First-principles data

* MnHCl4 (C2/c, No. 15): r2SCAN+U+rVV10 shifted to the HSE06 gap theoretical energy difference ΔE (absorption onset minus band gap) 0.12 eV, E_onset (direct absorption, α = 10/μm) 2.60 eV, α at 589 nm (direct transitions only) 3.0 per μm, ideal solar cell efficiency for a 0.5 μm thick absorber with direct absorption only 21.4 %
* MnSbSe2Br (Pnma, No. 62): r2SCAN+rVV10 shifted to the HSE06 gap theoretical energy difference ΔE (absorption onset minus band gap) 0.30 eV, E_onset (direct absorption, α = 10/μm) 2.64 eV, α at 589 nm (direct transitions only) 0.00 per μm, ideal solar cell efficiency for a 0.5 μm thick absorber with direct absorption only 13.0 %
* BaCu2H4 (Cc, No. 9): r2SCAN shifted to the HSE06 gap theoretical energy difference ΔE (absorption onset minus band gap) 0.59 eV, E_onset (direct absorption, α = 10/μm) 2.95 eV, α at 589 nm (direct transitions only) 0.00 per μm, ideal solar cell efficiency for a 0.5 μm thick absorber with direct absorption only 5.5 %
* WMoSe4 (P-6m2, No. 187): r2SCAN+rVV10 shifted to the HSE06 gap theoretical energy difference ΔE (absorption onset minus band gap) 0.47 eV, E_onset (direct absorption, α = 10/μm) 2.01 eV, α at 589 nm (direct transitions only) 13 per μm, ideal solar cell efficiency for a 0.5 μm thick absorber with direct absorption only 20.3 %
* Cs2TiF7 (C2/c, No. 15): r2SCAN shifted to the HSE06 gap theoretical energy difference ΔE (absorption onset minus band gap) 0.00 eV, E_onset (direct absorption, α = 10/μm) 2.03 eV, ideal solar cell efficiency for a 0.5 μm thick absorber with direct absorption only 19.4 %
* Cs3MnCl6 (I4/mmm, No. 139): r2SCAN+U+rVV10 shifted to the HSE06 gap theoretical energy difference ΔE (absorption onset minus band gap) 0.56 eV, E_onset (direct absorption, α = 10/μm) 3.23 eV, α at 589 nm (direct transitions only) 0.00 per μm, ideal solar cell efficiency for a 0.5 μm thick absorber with direct absorption only 4.9 %
* CsMn4O8 (C2/m, No. 12): r2SCAN+U shifted to the HSE06 gap theoretical energy difference ΔE (absorption onset minus band gap) 0.71 eV, α at 589 nm (direct transitions only) 0.00 per μm, ideal solar cell efficiency for a 0.5 μm thick absorber with direct absorption only 8.6 %
* ZnCrSiO5 (P-1, No. 2): r2SCAN+U shifted to the HSE06 gap theoretical energy difference ΔE (absorption onset minus band gap) 0.17 eV, E_onset (direct absorption, α = 10/μm) 2.41 eV, α at 589 nm (direct transitions only) 6.6 per μm, ideal solar cell efficiency for a 0.5 μm thick absorber with direct absorption only 23.6 %
* K3BiNp2Se6 (C2/m, No. 12): r2SCAN+rVV10 shifted to the HSE06 gap theoretical energy difference ΔE (absorption onset minus band gap) 0.05 eV, α at 589 nm (direct transitions only) 0.00 per μm, ideal solar cell efficiency for a 0.5 μm thick absorber with direct absorption only 12.2 %
* K2CdFeF6 (I4/mmm, No. 139): r2SCAN+U shifted to the HSE06 gap theoretical energy difference ΔE (absorption onset minus band gap) 2.77 eV, E_onset (direct absorption, α = 10/μm) 6.05 eV, α at 589 nm (direct transitions only) 0.00 per μm, ideal solar cell efficiency for a 0.5 μm thick absorber with direct absorption only 0.0 %
* Ba3CeSe7 (Imm2, No. 44): r2SCAN+rVV10 shifted to the HSE06 gap theoretical energy difference ΔE (absorption onset minus band gap) 0.10 eV, E_onset (direct absorption, α = 10/μm) 2.09 eV, α at 589 nm (direct transitions only) 11 per μm, ideal solar cell efficiency for a 0.5 μm thick absorber with direct absorption only 24.2 %
* MnN (P-1): r2SCAN shifted to the HSE06 gap theoretical energy difference ΔE (absorption onset minus band gap) 0.27 eV, E_onset (direct absorption, α = 10/μm) 2.07 eV, α at 589 nm (direct transitions only) 13 per μm, ideal solar cell efficiency for a 0.5 μm thick absorber with direct absorption only 20.7 %
* BaTbAgS3 (C2/m): r2SCAN+rVV10 shifted to the HSE06 gap (remark: 4f levels left out) theoretical energy difference ΔE (absorption onset minus band gap) 0.79 eV, E_onset (direct absorption, α = 10/μm) 3.51 eV, α at 589 nm (direct transitions only) 0.30 per μm, ideal solar cell efficiency for a 0.5 μm thick absorber with direct absorption only 10.6 %
* AgCu2SiF8 (P-1, No. 2): r2SCAN shifted to the HSE06 gap theoretical energy difference ΔE (absorption onset minus band gap) 0.04 eV, E_onset (direct absorption, α = 10/μm) 0.70 eV, α at 589 nm (direct transitions only) 0.91 per μm
* K2Pb2USe6 (C2/m): r2SCAN+rVV10 shifted to the HSE06 gap theoretical energy difference ΔE (absorption onset minus band gap) 0.50 eV, E_onset (direct absorption, α = 10/μm) 2.35 eV, α at 589 nm (direct transitions only) 0.29 per μm, ideal solar cell efficiency for a 0.5 μm thick absorber with direct absorption only 14.9 %
* Cu2ICl (I-42d, No. 122): r2SCAN shifted to the HSE06 gap theoretical energy difference ΔE (absorption onset minus band gap) 0.02 eV, E_onset (direct absorption, α = 10/μm) 4.23 eV, α at 589 nm (direct transitions only) 0.00 per μm, ideal solar cell efficiency for a 0.5 μm thick absorber with direct absorption only 11.0 %